DFT results

Cd4TeSeS2 (I-42m), hole transport / HSE06 + spin-orbit coupling / S (600 K, doping 1e+18 cm⁻³) 594 μV K⁻¹ / S (600 K, doping 1e+19 cm⁻³) 399 μV K⁻¹ / S (600 K, doping 1e+20 cm⁻³) 225 μV K⁻¹ / S (600 K, doping 1e+21 cm⁻³) 99 μV K⁻¹
gamma-MoC (P-6m2), n-type carriers / HSE06 + spin-orbit coupling / S (600 K, doping 1e+18 cm⁻³) 13 μV K⁻¹ / S (600 K, doping 1e+19 cm⁻³) 13 μV K⁻¹ / S (600 K, doping 1e+20 cm⁻³) 13 μV K⁻¹ / S (600 K, doping 1e+21 cm⁻³) 12 μV K⁻¹
tetragonal LaOF, n-type carriers / r²SCAN + spin-orbit coupling / S (600 K, doping 1e+18 cm⁻³) -842 μV K⁻¹ / S (600 K, doping 1e+19 cm⁻³) -644 μV K⁻¹ / S (600 K, doping 1e+20 cm⁻³) -445 μV K⁻¹ / S (600 K, doping 1e+21 cm⁻³) -249 μV K⁻¹
Ti3Ni4Bi2Sb2 (I-42m), hole transport / HSE06 + spin-orbit coupling / S (600 K, doping 1e+18 cm⁻³) 505 μV K⁻¹ / S (600 K, doping 1e+19 cm⁻³) 431 μV K⁻¹ / S (600 K, doping 1e+20 cm⁻³) 238 μV K⁻¹ / S (600 K, doping 1e+21 cm⁻³) 95 μV K⁻¹
Sc(IO3)3 (R-3), hole transport / HSE06 + spin-orbit coupling (remark: The holes are so heavy that they may hop rather than move in bands, which the calculation assumes) / S (600 K, doping 1e+18 cm⁻³) 819 μV K⁻¹ / S (600 K, doping 1e+19 cm⁻³) 621 μV K⁻¹ / S (600 K, doping 1e+20 cm⁻³) 422 μV K⁻¹ / S (600 K, doping 1e+21 cm⁻³) 223 μV K⁻¹
NdOBr (P4/nmm), electrons / HSE06 hybrid DFT / S (600 K, doping 1e+18 cm⁻³) -693 μV K⁻¹ / S (600 K, doping 1e+19 cm⁻³) -497 μV K⁻¹ / S (600 K, doping 1e+20 cm⁻³) -320 μV K⁻¹ / S (600 K, doping 1e+21 cm⁻³) -178 μV K⁻¹
BiSe2 (C2/m), hole transport / HSE06 + spin-orbit coupling / S (600 K, doping 1e+18 cm⁻³) 676 μV K⁻¹ / S (600 K, doping 1e+19 cm⁻³) 479 μV K⁻¹ / S (600 K, doping 1e+20 cm⁻³) 294 μV K⁻¹ / S (600 K, doping 1e+21 cm⁻³) 137 μV K⁻¹
γ-Ca2SiO4, hole transport / HSE06 + spin-orbit coupling / S (600 K, doping 1e+18 cm⁻³) 778 μV K⁻¹ / S (600 K, doping 1e+19 cm⁻³) 579 μV K⁻¹ / S (600 K, doping 1e+20 cm⁻³) 381 μV K⁻¹ / S (600 K, doping 1e+21 cm⁻³) 185 μV K⁻¹
Tl2AlF5 (Cmcm), n-type carriers / HSE06 + spin-orbit coupling / S (600 K, doping 1e+18 cm⁻³) -591 μV K⁻¹ / S (600 K, doping 1e+19 cm⁻³) -394 μV K⁻¹ / S (600 K, doping 1e+20 cm⁻³) -206 μV K⁻¹ / S (600 K, doping 1e+21 cm⁻³) -65 μV K⁻¹
Ca2HfO4 (Pbam), n-type carriers / r²SCAN + spin-orbit coupling / S (600 K, doping 1e+18 cm⁻³) -551 μV K⁻¹ / S (600 K, doping 1e+19 cm⁻³) -354 μV K⁻¹ / S (600 K, doping 1e+20 cm⁻³) -171 μV K⁻¹ / S (600 K, doping 1e+21 cm⁻³) -56 μV K⁻¹
K2S3 (Cmc2_1), n-type carriers / r²SCAN + spin-orbit coupling / S (600 K, doping 1e+18 cm⁻³) -587 μV K⁻¹ / S (600 K, doping 1e+19 cm⁻³) -390 μV K⁻¹ / S (600 K, doping 1e+20 cm⁻³) -202 μV K⁻¹ / S (600 K, doping 1e+21 cm⁻³) -58 μV K⁻¹
Hf2ZrPt4Sb4 (I-42m), hole transport / HSE06 + spin-orbit coupling / S (600 K, doping 1e+18 cm⁻³) 630 μV K⁻¹ / S (600 K, doping 1e+19 cm⁻³) 433 μV K⁻¹ / S (600 K, doping 1e+20 cm⁻³) 247 μV K⁻¹ / S (600 K, doping 1e+21 cm⁻³) 96 μV K⁻¹